Computed values

- MnGe(BO₃)₂ (R3̄), at 300 kelvin: r²SCAN+U Λ_median of heat-carrying phonons 44 nm, median group speed of heat-conducting phonon modes 4.3 km/s, median lifetime of heat-carrying phonons 8.9 ps
- LaCr₃(BO₃)₄ (R32), at 600 kelvin: r²SCAN+U Λ_median of heat-carrying phonons 8.4 nm, median group speed of heat-conducting phonon modes 3.0 km/s, median lifetime of heat-carrying phonons 2.8 ps
- Bi₂NiO₆ (P4₂/mnm), at 300 kelvin: r²SCAN+U Λ_median of heat-carrying phonons 53 nm, median group speed of heat-conducting phonon modes 2.7 km/s, median lifetime of heat-carrying phonons 17 ps
- SrCuCrS₃ (P2₁/m), at 600 kelvin: r2SCAN meta-GGA Λ_median of heat-carrying phonons 17 nm, median group speed of heat-conducting phonon modes 2.8 km/s, median lifetime of heat-carrying phonons 5.4 ps
- Mg4NiO5 (C2/m), at 300 K: r²SCAN+U Λ_median of heat-carrying phonons 67 nm, median group speed of heat-conducting phonon modes 5.2 km/s, median lifetime of heat-carrying phonons 13 ps
- CaMg₂S₃ (P3̄m1), at 300 kelvin: r2SCAN meta-GGA Λ_median of heat-carrying phonons 13 nm, median group speed of heat-conducting phonon modes 3.3 km/s, median lifetime of heat-carrying phonons 4.2 ps
- NdAl3(BO3)4 (R32), at 300 K: r2SCAN meta-GGA Λ_median of heat-carrying phonons 24 nm, median group speed of heat-conducting phonon modes 3.4 km/s, median lifetime of heat-carrying phonons 6.4 ps
- NiGa₂TeO₆ (C2/c), at 300 kelvin: r²SCAN+U Λ_median of heat-carrying phonons 54 nm, median group speed of heat-conducting phonon modes 2.8 km/s, median lifetime of heat-carrying phonons 16 ps
- GeP₂S₆ (R3), at 300 kelvin: r²SCAN+rVV10 Λ_median of heat-carrying phonons 76 nm, median group speed of heat-conducting phonon modes 3.2 km/s, median lifetime of heat-carrying phonons 21 ps
- CsNdS₂ (P6₃/mmc), at 600 kelvin: r²SCAN+rVV10 Λ_median of heat-carrying phonons 10 nm, median group speed of heat-conducting phonon modes 2.0 km/s, median lifetime of heat-carrying phonons 6.0 ps
- Al₅Sb₃Te₃ (Pmm2), at 600 kelvin: r²SCAN+rVV10 Λ_median of heat-carrying phonons 22 nm, median group speed of heat-conducting phonon modes 1.7 km/s, median lifetime of heat-carrying phonons 13 ps
- CoAuS₂ (R3̄m), at 300 kelvin: r2SCAN meta-GGA Λ_median of heat-carrying phonons 85 nm, median group speed of heat-conducting phonon modes 3.2 km/s, median lifetime of heat-carrying phonons 24 ps
- KMgSb (P4/nmm), at 600 kelvin: r²SCAN+rVV10 Λ_median of heat-carrying phonons 15 nm, median group speed of heat-conducting phonon modes 2.0 km/s, median lifetime of heat-carrying phonons 7.2 ps
- GdScO3 (R-3), at 600 K: r2SCAN meta-GGA Λ_median of heat-carrying phonons 36 nm, median group speed of heat-conducting phonon modes 3.1 km/s, median lifetime of heat-carrying phonons 9.0 ps
- BaAu₂SiTe₄ (I222), at 300 kelvin: r²SCAN+rVV10 Λ_median of heat-carrying phonons 5.1 nm, median group speed of heat-conducting phonon modes 1.0 km/s, median lifetime of heat-carrying phonons 5.4 ps
- GeSiON2 (P21), at 600 K: r2SCAN meta-GGA Λ_median of heat-carrying phonons 120 nm, median group speed of heat-conducting phonon modes 4.4 km/s, median lifetime of heat-carrying phonons 19 ps
- PdAuF₆ (P1̄), at 300 kelvin: r²SCAN+rVV10 Λ_median of heat-carrying phonons 11 nm, median group speed of heat-conducting phonon modes 2.1 km/s, median lifetime of heat-carrying phonons 5.1 ps
- RhSn (P213), at 300 K: r2SCAN meta-GGA Λ_median of heat-carrying phonons 11 nm, median group speed of heat-conducting phonon modes 2.1 km/s, median lifetime of heat-carrying phonons 5.4 ps
- CoMnAlO₄ (P4₁22), at 600 kelvin: r²SCAN+U Λ_median of heat-carrying phonons 34 nm, median group speed of heat-conducting phonon modes 4.4 km/s, median lifetime of heat-carrying phonons 6.7 ps
- MgInCr₄Se₈ (F4̄3m), at 300 kelvin: r2SCAN meta-GGA Λ_median of heat-carrying phonons 85 nm, median group speed of heat-conducting phonon modes 2.3 km/s, median lifetime of heat-carrying phonons 32 ps
- Sr₈Fe₂Ru₂O₁₃ (C2/m), at 300 kelvin: r²SCAN+U Λ_median of heat-carrying phonons 32 nm, median group speed of heat-conducting phonon modes 3.0 km/s, median lifetime of heat-carrying phonons 10 ps
- Mn₃O₂F₄ (P4₂/mnm), at 600 kelvin: r²SCAN+U Λ_median of heat-carrying phonons 8.4 nm, median group speed of heat-conducting phonon modes 3.1 km/s, median lifetime of heat-carrying phonons 2.2 ps
- MgNiPdF₆ (P4₂nm), at 300 kelvin: r²SCAN+U Λ_median of heat-carrying phonons 28 nm, median group speed of heat-conducting phonon modes 2.6 km/s, median lifetime of heat-carrying phonons 9.7 ps
- CuAlP2S6 (R3), at 300 K: r²SCAN+rVV10 Λ_median of heat-carrying phonons 65 nm, median group speed of heat-conducting phonon modes 3.6 km/s, median lifetime of heat-carrying phonons 18 ps
- K₄BeP₂ (R3̄m), at 300 kelvin: r²SCAN+rVV10 Λ_median of heat-carrying phonons 14 nm, median group speed of heat-conducting phonon modes 2.2 km/s, median lifetime of heat-carrying phonons 5.9 ps
- Ca3MoO6 (R-3), at 600 K: r2SCAN meta-GGA Λ_median of heat-carrying phonons 22 nm, median group speed of heat-conducting phonon modes 3.4 km/s, median lifetime of heat-carrying phonons 5.9 ps
- Co₂₁Ga₂B₆ (Fm3̄m), at 600 kelvin: r2SCAN meta-GGA Λ_median of heat-carrying phonons 8.6 nm, median group speed of heat-conducting phonon modes 2.8 km/s, median lifetime of heat-carrying phonons 3.2 ps
- La₄O₄S₃ (Amm2), at 300 kelvin: r2SCAN meta-GGA Λ_median of heat-carrying phonons 39 nm, median group speed of heat-conducting phonon modes 2.5 km/s, median lifetime of heat-carrying phonons 15 ps
- Er2SiO4S (Cmce), at 300 K: r2SCAN meta-GGA Λ_median of heat-carrying phonons 36 nm, median group speed of heat-conducting phonon modes 2.8 km/s, median lifetime of heat-carrying phonons 12 ps
- clinocervantite (SbO₂), at 600 kelvin: r2SCAN meta-GGA Λ_median of heat-carrying phonons 27 nm, median group speed of heat-conducting phonon modes 3.0 km/s, median lifetime of heat-carrying phonons 8.6 ps
- antifluorite Rb₂Se (Fm3̄m), at 300 kelvin: r²SCAN+rVV10 Λ_median of heat-carrying phonons 21 nm, median group speed of heat-conducting phonon modes 1.5 km/s, median lifetime of heat-carrying phonons 12 ps
- MgCd₂ZnSe₄ (I4̄), at 300 kelvin: r²SCAN+rVV10 Λ_median of heat-carrying phonons 140 nm, median group speed of heat-conducting phonon modes 2.0 km/s, median lifetime of heat-carrying phonons 70 ps